DFT results

SnMnBa2O6 (space group Fm-3m) by r2SCAN+U => quadrupole coupling size (Mn) 0.086 MHz, highest NQR line (Mn) 0.026 MHz, field gradient Vzz (Sn) 0.021 ×10²¹ V/m², field gradient's asymmetry (Sn) 0.00, field gradient Vzz (O) 12.8 ×10²¹ V/m², field gradient's asymmetry (O) 0.00
GaRhNiCa2 (space group Imm2) by r²SCAN => quadrupole coupling size (Ga) 47.9 MHz, highest NQR line (Ga) 24.4 MHz
CrGeSe3 (space group R-3) by r2SCAN+rVV10 => quadrupole coupling size (Ge) 36.5 MHz, highest NQR line (Ge) 6.09 MHz, field gradient Vzz (Se) 26.6 ×10²¹ V/m², field gradient's asymmetry (Se) 0.23
InZnZr4 (space group C2/m) by r²SCAN => quadrupole coupling size (In) 134 MHz, highest NQR line (In) 21.9 MHz
BaGd2CuO5 (space group Pnma) by r2SCAN+U => quadrupole coupling size (Cu) 71.8 MHz, highest NQR line (Cu) 35.9 MHz
MgCuAs2O7 (space group P21/c) by r2SCAN+U => quadrupole coupling size (Mg) 5.38 MHz, highest NQR line (Mg) 1.55 MHz
Al2MgTeO6 (space group C2/c) by r²SCAN => quadrupole coupling size (Al) 6.36 MHz, highest NQR line (Al) 1.69 MHz, field gradient Vzz (Te) -32.8 ×10²¹ V/m², field gradient's asymmetry (Te) 0.62
Cr3N2 (space group R-3c) by r²SCAN => quadrupole coupling size (N) 0.286 MHz, highest NQR line (N) 0.224 MHz
Au3K2RbAs2 (space group R-3m) by r2SCAN+rVV10 => quadrupole coupling size (K) 1.19 MHz, highest NQR line (K) 0.596 MHz, field gradient Vzz (As) 1.00 ×10²¹ V/m², field gradient's asymmetry (As) 0.00, quadrupole coupling size (As) 7.53 MHz, highest NQR line (As) 3.77 MHz
Zn2MnTa2O8 (space group C2/c) by r2SCAN+U => quadrupole coupling size (Mn) 8.86 MHz, highest NQR line (Mn) 2.48 MHz, field gradient Vzz (Ta) 7.55 ×10²¹ V/m², field gradient's asymmetry (Ta) 0.34, quadrupole coupling size (Ta) 579 MHz, highest NQR line (Ta) 123 MHz
apatite-type La3Ba2Si3O12F by r²SCAN => quadrupole coupling size (La) 45.4 MHz, highest NQR line (La) 9.33 MHz, field gradient Vzz (Si) 0.91 ×10²¹ V/m², field gradient's asymmetry (Si) 0.91, field gradient Vzz (F) -1.49 ×10²¹ V/m², field gradient's asymmetry (F) 0.00
ScZrRu (space group Ima2) by r²SCAN => quadrupole coupling size (Zr) 36.1 MHz, highest NQR line (Zr) 9.67 MHz, field gradient Vzz (Ru) -16.4 ×10²¹ V/m², field gradient's asymmetry (Ru) 0.04, quadrupole coupling size (Ru) 182 MHz, highest NQR line (Ru) 54.7 MHz
ordered Cs0.5Rb0.5CdF3 (space group P4/mmm) by r²SCAN => quadrupole coupling size (Rb) 0.369 MHz, highest NQR line (Rb) 0.184 MHz, field gradient Vzz (Cd) -0.061 ×10²¹ V/m², field gradient's asymmetry (Cd) 0.00
K2TcBr2Cl4 (space group C2/m) by r2SCAN+rVV10 => quadrupole coupling size (Tc) 8.62 MHz, highest NQR line (Tc) 1.44 MHz, field gradient Vzz (Br) 30.7 ×10²¹ V/m², field gradient's asymmetry (Br) 0.02, quadrupole coupling size (Br) 229 MHz, highest NQR line (Br) 115 MHz
Ga2In2Ag7 (space group C2/m) by r²SCAN => quadrupole coupling size (Ga) 20.5 MHz, highest NQR line (Ga) 10.3 MHz
germanium(IV) sulfate (space group C2/c) by r2SCAN+rVV10 => quadrupole coupling size (S) 9.76 MHz, highest NQR line (S) 4.91 MHz